{"compound": "a-SiO2/largely crystalline HfO2 with a layer of (Nb,Te)Ox, Nb:Te = 75:25", "method": "r2SCAN with HSE06's opening", "remark": "a learned potential made the glass", "calculated slab gap [eV]": 4.095}